DFT results

PdPtAu2 (R3m)
functional: r2SCAN
plasma frequency: 6.24 eV
square root of the mean-square Fermi velocity: 6.83 ×10⁵ m/s
bulk resistivity × electron mean free path: 9.21 ×10⁻¹⁶ Ω m²
minimum plasma frequency: 5.32 eV
maximum plasma energy ħω_p: 6.65 eV
electrical resistivity times electron mean free path (ρ·λ) for transport along the best axis: 7.61 ×10⁻¹⁶ Ω m²

Y2RhAl3 (P6_3/mmc, no. 194)
functional: r2SCAN
bulk resistivity times mean free path along the axis where the product is largest: 32.6 ×10⁻¹⁶ Ω m²

Ag3HfF7 (Cm), self-trapped electron
functional: r2SCAN
energy gain of the trapped state over the delocalized state: 0.45 eV
energy level below the conduction band minimum: 1.69 eV
energy cost of the lattice distortion: 1.24 eV

iron oxyfluoride (P4_2/m, no. 84)
functional: r²SCAN+U
shear elastic modulus: 66.5 GPa
modulus of elasticity in tension: 173 GPa
Poisson's ratio (μ): 0.30
ρ: 4.61 g/cm3
inverse volume compressibility: 144 GPa
universal elastic anisotropy (AU): 0.97
measured: FeOF (rutile, P42/mnm): density = 4.58 g/cm³ (X-ray density, X-ray cell)

aluminum monotelluride (P6_3/mmc, no. 194)
functional: r²SCAN+rVV10
incompressibility: 25 GPa

ZrNiBi (F-43m, no. 216)
functional: r2SCAN
Drude plasma energy: 4.2 eV
root-mean-square Fermi velocity: 0.45 ×10⁶ m/s
logarithmic average phonon frequency ω_log: 12 meV
λ-weighted rms phonon frequency √⟨ω²⟩: 14 meV
λ⟨ω²⟩: 130 meV²
phonon energy ħω where cumulative λ(ω) reaches λ/2: 13 meV

Ac3RuO6(BO3) (P6_3, no. 173)
functional: r2SCAN
principal component of the electric field gradient at the actinium site: -18.5 ×10²¹ V/m²
Ac-site field-gradient asymmetry parameter: 0.30
principal component of the electric field gradient at the ruthenium site: -15.0 ×10²¹ V/m²
Ru-site field-gradient asymmetry parameter: 0.26
Ru quadrupolar coupling constant CQ (absolute value): 167 MHz
highest nuclear quadrupole resonance frequency of ruthenium: 49.3 MHz

WMoTe2Se2 (P-6m2), at 300 K
functional: r²SCAN+rVV10
frequency at which the normalised accumulated lattice thermal conductivity for 100 nm crystallites reaches 50%: 74 cm-1
frequency at which the normalised accumulated lattice thermal conductivity for 100 nm crystallites reaches 90%: 114 cm-1